Simulation summary

We ran DFT (PBEsol) on ScAgTe2 (P-42_1m) and found that its entropy (298.15 K) is 171.24 J/(mol K). We ran r2SCAN meta-GGA on molybdenum monophosphide (MoP) (P6_3/mmc) and found that its entropy (298.15 K) is 46.76 J/(mol K). When NbAl (P6_3/mmc) is calculated with PET-OMAD-S (machine-learned potential), the entropy (298.15 K) is 57.96 J/(mol K). When wurtzite aluminium arsenide (AlAs) is calculated with DFT (PBEsol), the entropy (298.15 K) is 55.86 J/(mol K). Measurements on AlAs (cubic, F-43m) find a standard entropy of 60.2 J/(mol K) (298 K). We ran DFT (PBEsol) on MoAl5 (P6_322) and found that its entropy (298.15 K) is 138.06 J/(mol K). When SrCuP (P-6m2) is calculated with PET-OMAD-S (machine-learned potential), the entropy (298.15 K) is 99.18 J/(mol K). We ran r2SCAN meta-GGA on SrMg2Bi2 (P-3m1) and found that its entropy (298.15 K) is 206.15 J/(mol K). We ran DFT (PBEsol) on dimagnesium silicide (Mg2Si) (P4/nmm) and found that its entropy (298.15 K) is 86.46 J/(mol K). Experimentally, Mg2Si (Fm-3m) has a standard entropy of 18 cal/(mol K) (298 K). We ran DFT (PBEsol) on CaSnSe2 (R-3m) and found that its entropy (298.15 K) is 166.12 J/(mol K). We ran PET-OMAD-S (machine-learned potential) on IrPt2 (P-3m1) and found that its entropy (298.15 K) is 114.96 J/(mol K). When Ti2In (P6_3/mmc) is calculated with PET-OMAD-S (machine-learned potential), the entropy (298.15 K) is 98.31 J/(mol K). When wurtzite carborundum (SiC) (initialized in the wurtzite phase) is calculated with DFT (PBEsol), the entropy (298.15 K) is 17.292 J/(mol K). Measurements on SiC (phase not stated) find a standard entropy of 16.61 J/(mol K) (298.15 K). When scandium monotelluride (ScTe) (P-6m2) is calculated with PET-OMAD-S (machine-learned potential), the entropy (298.15 K) is 70.82 J/(mol K). When VMo2 (I4/mmm) is calculated with PET-OMAD-S (machine-learned potential), the entropy (298.15 K) is 79.83 J/(mol K). We ran PET-OMAD-S (machine-learned potential) on RbLiS (P4/nmm) and found that its entropy (298.15 K) is 98.49 J/(mol K). We ran DFT (PBEsol) on ordered Ga0.5Al0.5N (P3m1) and found that its entropy (298.15 K) is 26.98 J/(mol K). When MoIr (P4/mmm) is calculated with PET-OMAD-S (machine-learned potential), the entropy (298.15 K) is 68.30 J/(mol K). When PbFCl-type zirconium oxide sulfide (ZrOS) is calculated with DFT (PBEsol), the entropy (298.15 K) is 58.65 J/(mol K). We ran r2SCAN meta-GGA on B4P2AsSb (P-4m2) and found that its entropy (298.15 K) is 110.08 J/(mol K). When Sr3S2Se (P-3m1) is calculated with r2SCAN meta-GGA, the entropy (298.15 K) is 216.54 J/(mol K). When TiAg2 (P6/mmm) is calculated with PET-OMAD-S (machine-learned potential), the entropy (298.15 K) is 111.00 J/(mol K). We ran DFT (PBEsol) on PdCuSb2 (P-3m1) and found that its entropy (298.15 K) is 164.48 J/(mol K). When ordered Ga0.5Al0.5Sb (P3m1) is calculated with DFT (PBEsol), the entropy (298.15 K) is 72.58 J/(mol K). When SrO (P63/mmc) is calculated with PET-OMAD-S (machine-learned potential), the entropy (298.15 K) is 54.46 J/(mol K). When SrO (Fm-3m) is measured, the standard entropy is 54.9 J/(mol K) (298 K).